Calculations on SnGeHf2O8 [Cmm2, No. 35] with PET-OMat-S (machine-learned potential) yield a unit cell volume of 286.4 Å³ and a number of atoms in the cell of 24.

With r2SCAN, we obtain for UHfC2 [P4/mmm, No. 123] a unit cell volume (Z = 1) of 56.04 Å³.

With r2SCAN, we obtain for CuNiPt6 [I4/mmm, No. 139] a unit cell volume of 228.3 Å³, a number of atoms in the cell of 16 and a volume per atom of 14.27 Å³.

Calculations on CoIrAl2O8 [Immm, No. 71] with OFR2 (remark: doubtful) yield a unit cell volume of 224.0 Å³, a number of formula units Z of 2 and a volume per atom of 9.333 Å³.